Calculated properties

Q: What does r2SCAN meta-GGA give for RbZn<sub>2</sub>Se<sub>2</sub>O<sub>7</sub>H (space group P-1)?
A: The conventional cell volume (Z = 2) is 394.2 Å³.

Task: estimate the PET-MAD-S 1.6 (machine-learned potential) result for Cd<sub>2</sub>MgBe<sub>3</sub>Se<sub>6</sub> (space group C2).
Answer: cell volume (Z = 2) 530.5 Å³

Q: What does PET-MAD-S 1.6 (machine-learned potential) give for Y2Ga6As3N5 (space group Amm2)?
A: The cell volume is 521.9 Å³, the number of atoms in the cell is 32 and the volume per atom is 16.31 Å³.

Q: What does r2SCAN+rVV10 give for C<sub>12</sub>H<sub>16</sub>NiS<sub>8</sub> (space group P1)?
A: The cell volume V (Z = 1) is 428.8 Å³ and the volume per atom is 11.59 Å³.

Task: estimate the r2SCAN meta-GGA result for Al<sub>3</sub>CuRu<sub>2</sub> (space group Cmmm).
Answer: cell volume 157.3 Å³, number of formula units Z 2 and volume per atom 13.11 Å³

Q: What does WC give for Ruddlesden–Popper Nb<sub>2</sub>SrLi<sub>2</sub>O<sub>7</sub> (space group I4/mmm)?
A: The conventional cell volume is 282.5 Å³ and the number of formula units Z is 2.

Q: What does CHGNet 0.3.0 (machine-learned potential) give for TiO<sub>2</sub>-II?
A: The unit-cell volume (Z = 4) is 126.6 Å³ and the volume per atom is 10.55 Å³.

Q: What does r2SCAN meta-GGA give for Zn<sub>2</sub>SiO<sub>4</sub> (space group Cmmm)?
A: The conventional cell volume is 134.7 Å³ and the number of formula units Z is 2.

Task: estimate the GGA-PBEsol result for Zr<sub>2</sub>LaCaO<sub>6</sub> (space group R32).
Answer: volume of the conventional unit cell (hexagonal axes) 402.4 Å³, number of atoms in the cell 30 and volume per atom 13.41 Å³

Q: What does CAM-B3LYP+SOC give for AlGa<sub>5</sub>As<sub>4</sub>Sb<sub>2</sub> (space group P3m1)?
A: The unit cell volume (12 atoms) is 297.2 Å³.

Q: What does r2SCAN meta-GGA give for Ni<sub>4</sub>GeAs (space group Pnma)?
A: The unit-cell volume is 286.3 Å³ and the number of atoms in the cell is 24.

Q: What does r2SCAN+U give for MnRuO4 (space group I41md)?
A: The unit-cell volume (24 atoms) is 241.2 Å³.